Calculated properties

Crystal, Space group, System, Theory, Remark, Result
Sr2RhCu6Zn intermetallic, C2/m, -, DFT-r2SCAN, -, Drude plasma energy ħΩ_p 3.33 eV; square root of the mean-square Fermi velocity 4.55 ×10⁵ m/s; resistivity–mean free path product (ρλ) 22.6 ×10⁻¹⁶ Ω m²; lowest free-carrier plasma energy 2.43 eV; max. plasma freq. 3.74 eV; resistivity × MFP along the best axis 18.7 ×10⁻¹⁶ Ω m²
Zr3CTe, Cmcm, -, DFT-r2SCAN, -, V/N 18.9 Å³ per atom
lanthanum tungsten oxide (La2W3O12), C2/c, -, DFT-r2SCAN, -, wavenumber ν̃ of the most intense IR line 637 1/cm; absolute infrared intensity of the most intense band 3415 km/mol; total infrared absorption intensity 14627 km/mol; maximum polar-mode LO frequency ω_LO 975 1/cm
Ti4NiRh intermetallic, P4/mmm, -, DFT-r2SCAN, -, worst-axis ρ_0λ 21.8 ×10⁻¹⁶ Ω m²
thallium scandium selenide (TlSc4Se3), P6_3/mmc, -, DFT-r2SCAN, -, V/N 21.6 Å³ per atom
SnAsO4F, Pnma, CB electrons, r²SCAN + spin-orbit coupling, -, Seebeck coefficient at 900 K and a carrier concentration of 1e+18 cm⁻³ -514 μV/K; Seebeck coefficient at 900 K and a carrier concentration of 1e+19 cm⁻³ -318 μV/K; Seebeck coefficient at 900 K and a carrier concentration of 1e+20 cm⁻³ -140 μV/K
Nb2Pd intermetallic, I4/mcm, cell parameters taken from Nb2Ni, DFT-PBEsol, -, lowest zone-center optical phonon frequency (negative if imaginary) 82.73 1/cm
Mn2VO5, C2/c, -, r²SCAN+U, -, bulk elastic modulus 113 GPa
barium yttrium aluminum oxide (Ba6Y2Al4O15), C2, -, DFT-HSE06, -, calculated E_g^dir 5.63 eV
yttrium chromium uranium oxide (YCrUO6), P-31c, -, r²SCAN+U, -, electron density-of-states effective mass 30 m0; CB effective density of states at 300 K 4.1e+21 cm⁻³; energy separation to the next conduction band of the same spin 0.00 eV; hole mass 11 m0; m_h* (DOS) 8.9 m0; valence band effective density of states N_v at 300 K 6.7e+20 cm⁻³
cesium osmium iridium phosphide (CsOsIrP2), I-4m2, -, DFT-r2SCAN, -, P 3p orbital occupancy per atom 3.6; DOS-weighted average of E − E_F over occupied P 3p states -4.40 eV
ilmenite-type ZnSiO3, -, -, GW (G0W0 from HSE06), -, calculated energy gap 7.03 eV
TiCo5, Cmmm, -, DFT-r2SCAN, -, calculated energy gap 0.00 eV
Ruddlesden–Popper Sn2Ba3O7, -, -, "r²SCAN (on a learned potential's structures, which DFT didn't relax again where its forces were small, with any size correction from that potential's own relaxations)", -, "E_m (Cu_i, lowest-barrier path) 0.501 eV"
Cu2CsICl2, P2_1/m, -, r²SCAN+rVV10 and r²SCAN, -, wavenumber ν̃ of the most intense IR line 228 1/cm; absolute infrared intensity of the most intense band 84.4 km/mol; total infrared absorption intensity 382 km/mol; maximum polar-mode LO frequency ω_LO 245 1/cm
gallium aluminum phosphide (Ga2AlP3), I-4m2, +3% equibiaxial strain in (001), PET-OMat-S (machine-learned potential), -, strain-induced change in total energy 14.14 meV per atom; average in-plane stress (tensile positive) 3.499 GPa
CdCl2-type NiCl2, R-3m, -, r²SCAN+D3, in its own antiferromagnetic order, magnetic moment 0.00 μB/atom
pyrite-type PdSe2, -, "(001)-oriented surface, 9.3-Å-thick slab", DFT-r2SCAN, -, mean density of states in a window of roughly ±0.2 eV centred on E_F 0.412 states/eV per atom
tungsten(100) (Pm-3n) deposited on orthorhombic AlGaN2(010) [wurtzite (10-10)], -, -, r²SCAN+rVV10, -, shortest distance across the interface 2.05 angstrom; interface dipole Δ 0.782 eV
alpha-Ta2C, -, -, DFT-r2SCAN, -, real part of the dielectric function at 633 nm 4.8; imaginary part of the dielectric function at 633 nm 20
Pd3AgAu3 intermetallic, P6_3/m, -, DFT-r2SCAN, -, avg. Bader charge (Pd) 0.01 e; avg. Bader charge (Ag) 0.21 e; avg. Bader charge (Au) -0.08 e
Rb2NaVBr6, Fm-3m, -, r²SCAN+U+rVV10, -, local magnetic moment on V 1.84 Bohr magnetons
silver copper indium telluride (AgCuIn2Te4), I-42m, -, DFT-r2SCAN, -, cell length a 6.370 angstrom; lattice constant c 12.66 angstrom; calculated density 5.892 g/cm3; mean distance to the closest neighbouring atom 2.667 angstrom
NiSr2SeO6, I4/m, -, DFT-PBEsol, not the ground state, calculated energy gap 0.00 eV
Ti3RhZn2 intermetallic, P4mm, "(110)-oriented surface, 6.6-Å-thick slab", r²SCAN+D3(BJ), -, mean density of states in a window of roughly ±0.2 eV centred on E_F 1.071 states/eV per atom
lead zirconium titanium oxide (Pb4ZrTi3O12), I4mm, -, DFT-r2SCAN, -, C11 231 GPa; C12 94.2 GPa; C13 73.2 GPa; C33 55.2 GPa; C44 46.2 GPa; C66 94.1 GPa
thallium neodymium selenide (TlNdSe2), R-3m, -, DFT-HSE06, 4f levels left out, calculated energy gap 1.65 eV
zinc-blende BP, F-43m, "hydrogen interstitial, at the defect's most favorable μ limit", r²SCAN with HSE06 band edges, -, defect formation energy at the valence band maximum (q = +1) 2.34 eV; defect formation energy at the valence band maximum (q = -1) 4.74 eV
barium ruthenium nitride (BaRuN3), Cmcm, -, DFT-r2SCAN, -, magnitude of the Ru quadrupole coupling constant 28.8 MHz; maximum ruthenium nuclear quadrupole resonance (NQR) frequency 8.02 MHz
silver rhodium selenide (AgRhSe2), R-3m, -, r²SCAN + spin-orbit coupling, "The undoped crystal's own electrons and holes change the coefficient by 10 μV/K or more up to 10¹⁸ per cm³ at 300 K, up to 10²⁰ at 600 K and up to 10²⁰ at 900 K, and the second set's often at heavier doping and lower temperature too. Those values, of which some even have their sign reversed, hang on the gap, and on giving electrons and holes the same relaxation time. r2SCAN usually makes a gap too narrow. HSE06 gives these bands a gap of 0.70 eV", undoped electrical conductivity over relaxation time at 300 K 0.012 ×10¹⁸ per Ω m s; undoped electrical conductivity over relaxation time at 600 K 0.69 ×10¹⁸ per Ω m s; undoped electrical conductivity over relaxation time at 900 K 3.3 ×10¹⁸ per Ω m s
barium strontium palladium oxide (BaSrPdO3), C2/m, -, DFT-r2SCAN, -, hole effective mass along the b axis 1.1 m0; hole effective mass along the c axis 2.8 m0
Rh2ZnGa intermetallic, Fm-3m, -, DFT-r2SCAN, -, Drude plasma energy ħΩ_p 6.09 eV; square root of the mean-square Fermi velocity 8.34 ×10⁵ m/s; resistivity–mean free path product (ρλ) 11.7 ×10⁻¹⁶ Ω m²